DFT results

r2SCAN+U gives monoclinic LiV₂(PO₄)₃ a ⟨V_Bader⟩(Li) of 3.2 Å3, a ⟨V_Bader⟩(V) of 6.8 Å3, a ⟨V_Bader⟩(P) of 2.8 Å3 and a ⟨V_Bader⟩(O) of 15.2 Å3. r2SCAN predicts that ScTaC in Pmmn has a ⟨V_Bader⟩(Sc) of 13.0 Å3, a ⟨V_Bader⟩(Ta) of 19.5 Å3 and a ⟨V_Bader⟩(C) of 13.8 Å3. r2SCAN predicts that Sr₃Ga₂ in C2/c has a ⟨V_Bader⟩(Sr) of 24.0 Å3 and a ⟨V_Bader⟩(Ga) of 45.4 Å3. r2SCAN gives MnRh₅S₈ in F-43m a ⟨V_Bader⟩(Mn) of 13.7 Å3, a ⟨V_Bader⟩(Rh) of 15.1 Å3 and a ⟨V_Bader⟩(S) of 19.5 Å3.